Simulation summary

Crystal	Space group	Theory	Local spin moment on Ni [μB]	measured
Ba2NiWO6	Fm-3m	r2SCAN+U	1.73	ordered moment 2.3 μB (perovskite, for Ni, neutron diffraction)
TaNi3	P21/m	r2SCAN+rVV10	0.00	-
Ni31Si12	P321	MS2	0.00	-